## lanthanum silver zinc antimonide (La2AgZnSb4) (P-4m2)
PET-OMAD-S (machine-learned potential) results
unit cell volume: 201.5 Å³
number of formula units Z: 1

## intermetallic Fe3Sn2 (R-3m)
PET-OMat-S (machine-learned potential) results
conventional cell volume (hexagonal axes, 30 atoms): 487.3 Å³